When AuMg<sub>3</sub>Rh<sub>2</sub>Y<sub>3</sub> (P-62m, #189) is calculated with r2SCAN, the E_above_hull is 15 meV atom⁻¹, the E<sub>coh</sub> is 4.21 eV per atom, the DOS(E<sub>F</sub>) is 0.58 per eV per atom, the Sommerfeld parameter γ from the bare DOS at E<sub>F</sub> is 12.42 mJ/(mol K²), the D<sub>calc</sub> is 6.45 g/cm^3 and the SOC-corrected formation energy is -0.684 eV per atom.
When AlIr<sub>2</sub>Sc (Fm-3m, #225) is calculated with r2SCAN, the E_above_hull is 0.0 meV atom⁻¹, the E<sub>coh</sub> is 6.56 eV per atom, the DOS(E<sub>F</sub>) is 0.06 per eV per atom, the Sommerfeld parameter γ from the bare DOS at E<sub>F</sub> is 0.52 mJ/(mol K²), the D<sub>calc</sub> is 12.72 g/cm^3 and the SOC-corrected formation energy is -1.070 eV per atom.
When Ca<sub>8</sub>Ga<sub>2</sub>In (C2/m, #12) is calculated with r2SCAN, the E_above_hull is 8 meV atom⁻¹, the E<sub>coh</sub> is 2.62 eV per atom, the DOS(E<sub>F</sub>) is 0.27 per eV per atom, the Sommerfeld parameter γ from the bare DOS at E<sub>F</sub> is 7.2 mJ/(mol K²) and the D<sub>calc</sub> is 2.73 g/cm^3.
We ran r2SCAN+rVV10 on Bi<sub>4</sub>La<sub>3</sub>Pd<sub>3</sub> (I-43d, #220) and found that its E_above_hull is 16 meV atom⁻¹, its E<sub>coh</sub> is 4.59 eV per atom, its DOS(E<sub>F</sub>) is 0.70 per eV per atom, its Sommerfeld parameter γ from the bare DOS at E<sub>F</sub> is 16.5 mJ/(mol K²), its D<sub>calc</sub> is 9.94 g/cm^3 and its SOC-corrected formation energy is -0.966 eV per atom.
We ran r2SCAN on CaMgSc<sub>2</sub> (P4mm, #99) and found that its E_above_hull is 102 meV atom⁻¹, its E<sub>coh</sub> is 2.91 eV per atom, its DOS(E<sub>F</sub>) is 0.80 per eV per atom, its Sommerfeld parameter γ from the bare DOS at E<sub>F</sub> is 7.56 mJ/(mol K²) and its D<sub>calc</sub> is 2.30 g/cm^3.
We ran r2SCAN on C<sub>7</sub>ScY<sub>12</sub> (R-3, #148) and found that its E_above_hull is 69 meV atom⁻¹, its E<sub>coh</sub> is 5.71 eV per atom, its DOS(E<sub>F</sub>) is 0.43 per eV per atom, its Sommerfeld parameter γ from the bare DOS at E<sub>F</sub> is 20.2 mJ/(mol K²) and its D<sub>calc</sub> is 4.58 g/cm^3.
When ZrIr3B2 (P6/mmm) is calculated with r2SCAN, the E_above_hull is 63 meV atom⁻¹, the E<sub>coh</sub> is 7.22 eV per atom, the DOS(E<sub>F</sub>) is 0.35 per eV per atom, the Sommerfeld parameter γ from the bare DOS at E<sub>F</sub> is 4.98 mJ/(mol K²), the D<sub>calc</sub> is 14.78 g/cm^3 and the SOC-corrected formation energy is -0.625 eV per atom.
When Cr<sub>2</sub>O<sub>8</sub>RbSn (C2/m, #12) is calculated with r2SCAN+U, the E_above_hull is 81 meV atom⁻¹, the DOS(E<sub>F</sub>) is 0.24 per eV per atom, the Sommerfeld parameter γ from the bare DOS at E<sub>F</sub> is 6.8 mJ/(mol K²), the D<sub>calc</sub> is 3.66 g/cm^3 and the SOC-corrected formation energy is -1.832 eV per atom.
We ran r2SCAN on GaLa<sub>2</sub>Mg (P4/mmm, #123) and found that its E_above_hull is 73 meV atom⁻¹, its E<sub>coh</sub> is 3.46 eV per atom, its DOS(E<sub>F</sub>) is 1.11 per eV per atom, its Sommerfeld parameter γ from the bare DOS at E<sub>F</sub> is 10.44 mJ/(mol K²) and its D<sub>calc</sub> is 5.37 g/cm^3.
When InMg<sub>2</sub>Pt<sub>2</sub> (P4/mbm, #127) is calculated with r2SCAN, the E_above_hull is 73 meV atom⁻¹, the E<sub>coh</sub> is 4.14 eV per atom, the DOS(E<sub>F</sub>) is 0.24 per eV per atom, the Sommerfeld parameter γ from the bare DOS at E<sub>F</sub> is 2.85 mJ/(mol K²), the D<sub>calc</sub> is 10.48 g/cm^3 and the SOC-corrected formation energy is -0.672 eV per atom.
We ran r2SCAN+rVV10 on Sb<sub>3</sub>Te (Pmm2, #25) and found that its E_above_hull is 86 meV atom⁻¹, its E<sub>coh</sub> is 2.69 eV per atom, its DOS(E<sub>F</sub>) is 0.51 per eV per atom, its Sommerfeld parameter γ from the bare DOS at E<sub>F</sub> is 4.84 mJ/(mol K²), its D<sub>calc</sub> is 6.74 g/cm^3 and its SOC-corrected formation energy is 0.033 eV per atom.
When C<sub>4</sub>CrSc<sub>3</sub> (Immm, #71) is calculated with r2SCAN, the E_above_hull is 0.0 meV atom⁻¹, the E<sub>coh</sub> is 6.31 eV per atom, the DOS(E<sub>F</sub>) is 0.07 per eV per atom, the Sommerfeld parameter γ from the bare DOS at E<sub>F</sub> is 1.36 mJ/(mol K²) and the D<sub>calc</sub> is 4.22 g/cm^3.